r2SCAN+rVV10 predicts that BaLaCuSe3 in Pnma has an E_hull of 0.0 meV atom⁻¹, an E_coh of 4.99 eV atom⁻¹ and a calculated density of 5.79 g/cm3.
r2SCAN+rVV10 predicts that Sn2GeS4 in P2_1/c has an E_hull of 22 meV atom⁻¹, an E_coh of 3.78 eV atom⁻¹, a calculated density of 4.17 g/cm3 and a ΔEf with SOC of -0.444 eV atom⁻¹.
r2SCAN predicts that Rb2MgO2 in Ibam has an E_hull of 3 meV atom⁻¹, an E_coh of 3.60 eV atom⁻¹ and a calculated density of 3.98 g/cm3.
r2SCAN+rVV10 gives C13H14Cl2CoN2 in Imm2 an E_hull of 147 meV atom⁻¹, an E_coh of 4.87 eV atom⁻¹ and a calculated density of 1.75 g/cm3.
r2SCAN predicts that Mg2PSe in Cmmm has an E_hull of 108 meV atom⁻¹, an E_coh of 3.32 eV atom⁻¹ and a calculated density of 3.10 g/cm3.
r2SCAN+rVV10 gives K4Y3UTe8 in R-3m an E_hull of 2 meV atom⁻¹, an E_coh of 4.23 eV atom⁻¹, a calculated density of 4.92 g/cm3 and a ΔEf with SOC of -1.544 eV atom⁻¹.
r2SCAN+rVV10 predicts that CsLiSnCl6 in P312 has an E_hull of 58 meV atom⁻¹, an E_coh of 3.23 eV atom⁻¹, a calculated density of 2.78 g/cm3 and a ΔEf with SOC of -1.705 eV atom⁻¹.
r2SCAN gives RbPdH in Cmcm an E_hull of 0.0 meV atom⁻¹, an E_coh of 2.65 eV atom⁻¹ and a calculated density of 4.40 g/cm3.
r2SCAN predicts that CsAuO2 in Cmcm has an E_hull of 0.0 meV atom⁻¹, an E_coh of 3.34 eV atom⁻¹, a calculated density of 6.09 g/cm3 and a ΔEf with SOC of -0.924 eV atom⁻¹.
r2SCAN predicts that Th3PN3 in R-3 has an E_hull of 22 meV atom⁻¹, an E_coh of 6.91 eV atom⁻¹, a calculated density of 8.62 g/cm3 and a ΔEf with SOC of -1.830 eV atom⁻¹.
r2SCAN+U gives ZnVO3 in P-1 an E_hull of 16 meV atom⁻¹ and a calculated density of 5.26 g/cm3.
r2SCAN+rVV10 gives K2TlRuBr6 in P-1 an E_hull of 55 meV atom⁻¹, an E_coh of 3.08 eV atom⁻¹, a calculated density of 4.44 g/cm3 and a ΔEf with SOC of -1.084 eV atom⁻¹.
r2SCAN+rVV10 gives KLiHgBr4 in P21/m an E_hull of 47 meV atom⁻¹, an E_coh of 2.58 eV atom⁻¹, a calculated density of 4.58 g/cm3 and a ΔEf with SOC of -1.257 eV atom⁻¹.
r2SCAN+rVV10 gives K4HgBr6 in P4/mnc an E_hull of 0.0 meV atom⁻¹, an E_coh of 2.81 eV atom⁻¹, a calculated density of 4.08 g/cm3 and a ΔEf with SOC of -1.599 eV atom⁻¹.
r2SCAN+rVV10 gives Rb2BeSiTe4 in Fddd an E_hull of 46 meV atom⁻¹, an E_coh of 3.22 eV atom⁻¹, a calculated density of 4.14 g/cm3 and a ΔEf with SOC of -0.663 eV atom⁻¹.
r2SCAN+rVV10 gives Rb3Tl3BaI8 in R-3m an E_hull of 42 meV atom⁻¹, an E_coh of 2.91 eV atom⁻¹, a calculated density of 4.63 g/cm3 and a ΔEf with SOC of -1.310 eV atom⁻¹.
r2SCAN gives RbTi2(PO4)3 in R-3c an E_hull of 0.0 meV atom⁻¹, an E_coh of 5.81 eV atom⁻¹ and a calculated density of 3.26 g/cm3.
r2SCAN gives La5AlGe2 in I4/mcm an E_hull of 48 meV atom⁻¹, an E_coh of 4.52 eV atom⁻¹ and a calculated density of 5.99 g/cm3.
r2SCAN predicts that Ba2CaGa2O6 in I4/mmm has an E_hull of 65 meV atom⁻¹, an E_coh of 5.24 eV atom⁻¹ and a calculated density of 5.90 g/cm3.
r2SCAN+U gives Rb2KMnO4 in Imm2 an E_hull of 59 meV atom⁻¹ and a calculated density of 3.38 g/cm3.
r2SCAN+U predicts that MgCoTi(PO4)3 in R3c has an E_hull of 25 meV atom⁻¹ and a calculated density of 3.22 g/cm3.
r2SCAN+U gives Tl2InVF6 in P-1 an E_hull of 46 meV atom⁻¹, a calculated density of 6.40 g/cm3 and a ΔEf with SOC of -2.389 eV atom⁻¹.
r2SCAN+rVV10 predicts that Ba4TiP4 in P4_2/nmc has an E_hull of 25 meV atom⁻¹, an E_coh of 4.41 eV atom⁻¹ and a calculated density of 4.19 g/cm3.
r2SCAN+rVV10 predicts that Ag2HgIBr3 in Cm has an E_hull of 21 meV atom⁻¹, an E_coh of 2.27 eV atom⁻¹, a calculated density of 6.59 g/cm3 and a ΔEf with SOC of -0.408 eV atom⁻¹.